- La2Pd6P (R-3m): DFT (r2SCAN) states at the Fermi level 0.56 per eV per atom
- BaZn3As3 (Pm-3n): DFT (r2SCAN) states at the Fermi level 0.14 per eV per atom
- Zr3Fe2Pd2As4 (Pm): DFT (r2SCAN) states at the Fermi level 0.17 per eV per atom
- Ti2MnAl3 (P63/mmc, No. 194): DFT (r2SCAN) states at the Fermi level 0.42 per eV per atom
- Y6FeSe2 (P-62m, No. 189): DFT (r2SCAN) states at the Fermi level 0.61 per eV per atom
- epsilon-tantalum(III) nitride (P-62m, No. 189): DFT (r2SCAN) states at the Fermi level 0.082 per eV per atom
- La2PdPtZn4 (Amm2, No. 38): DFT (r2SCAN) states at the Fermi level 0.46 per eV per atom
- Y4Ni3Ag (Pmm2, No. 25): DFT (r2SCAN) states at the Fermi level 0.71 per eV per atom
- trinickel boride (Ni3B) (Pnma, No. 62): DFT (r2SCAN) states at the Fermi level 0.65 per eV per atom
- LaGa (P212121, No. 19): DFT (r2SCAN) states at the Fermi level 0.62 per eV per atom
- Sc4Mn2Ga3C3 (C2/c, No. 15): DFT (r2SCAN) states at the Fermi level 0.17 per eV per atom
- CaAgIn3 (I4mm, No. 107): DFT (r2SCAN) states at the Fermi level 0.29 per eV per atom
- Mg3RuZn8 (P3m1, No. 156): DFT (r2SCAN) states at the Fermi level 0.18 per eV per atom
- Sc4SeS3 (P63/mmc): DFT (r2SCAN) states at the Fermi level 0.42 per eV per atom
- Hf2Cr4Ge3C3 (C2/c, No. 15): DFT (r2SCAN) states at the Fermi level 0.47 per eV per atom
- ZrRu2IrB (P4/mmm, No. 123): DFT (r2SCAN) states at the Fermi level 0.27 per eV per atom
- La2Ni4Cu5 (Fmmm): DFT (r2SCAN) states at the Fermi level 0.42 per eV per atom
- HfZr6Bi2 (P-62m, No. 189): DFT (r2SCAN) states at the Fermi level 0.56 per eV per atom
- SrNi3P3 (Pm-3n, No. 223): DFT (r2SCAN) states at the Fermi level 0.60 per eV per atom
- Nb2PdSe4S2 (C2/m): r2SCAN+rVV10 states at the Fermi level 0.16 per eV per atom
- Y2NiRu (Fm-3m, No. 225): DFT (r2SCAN) states at the Fermi level 0.35 per eV per atom
- HoCo2Ge2 (I4/mmm, No. 139): DFT (r2SCAN) states at the Fermi level 0.48 per eV per atom
- Zr4PdCu3 (Pmm2, No. 25): DFT (r2SCAN) states at the Fermi level 0.73 per eV per atom
- Pd4PtAg (Fddd, No. 70): DFT (r2SCAN) states at the Fermi level 0.98 per eV per atom